Computed values

Task: estimate the a hydrogen-like model (on r2SCAN+rVV10's band mass) result for an interstitial magnesium atom (Mg_i) in Cd3Se2S [Cc] (remark: a hydrogen-like estimate).
Answer: defect's deepest level, from the nearer band edge 0.07 eV